Computed values

DFT (r2SCAN) predicts that the Sn 3d core level of SnNb2O6 (C2/c) (reference: white tin, in space group 141) has a core-level binding energy referenced to the VBM of 485.13 eV, a binding energy shift ΔEB of 0.23 eV, an initial-state component of the XPS chemical shift of -1.38 eV and a final-state contribution to the core-level shift of 1.61 eV.